Calculations on the Se(In) defect in In2Se2S in #109 with HSE06 hybrid DFT yield a transition level above valence band (+1/0) of 0.79 eV, a transition level below conduction band (+1/0) of 1.56 eV, a transition level above valence band (0/-1) of 1.13 eV, a transition level below conduction band (0/-1) of 1.22 eV, a transition level above valence band (-1/-3) of 1.90 eV and a transition level below conduction band (-1/-3) of 0.46 eV.
With r2SCAN meta-GGA, we obtain for Fe8Ni in I4/mmm an absorption of a small sphere in water (400 to 700 nm) of 16 μm²/μm³ and an absorption of a small sphere in water (700 to 1350 nm) of 5.4 μm²/μm³.